DFT results

When Sr$_2$CuF$_6$ (Cmce, no. 64) is calculated with r2SCAN+rVV10 (remark: the magnetic order is undecided), the maximum local magnetic moment is 0.76 μ_B, the J$_s$ is 0.09 T and the energetic preference for ferromagnetism over the lowest-lying alternative ordering is 0.0 meV per magnetic atom.